Simulation summary

DFT-HSE06 run on Fe0.5Ni0.5WO4 in P2/c, monoclinic, chemically disordered alloy finished: theoretical E_gap = 2.12 eV
r²SCAN+U+rVV10 run on rhombohedral Mn3TiO8 in R-3m, rhombohedral finished: 3d-projected electron count per Mn site in the occupied bands = 4.8, normalized first moment of the occupied Mn 3d projected density of states about the VBM = -3.76 eV, 3d-projected electron count per Ti site in the occupied bands = 1.8, normalized first moment of the occupied Ti 3d projected density of states about the VBM = -3.39 eV, 2p-projected electron count per O site in the occupied bands = 4.8, normalized first moment of the occupied O 2p projected density of states about the VBM = -2.67 eV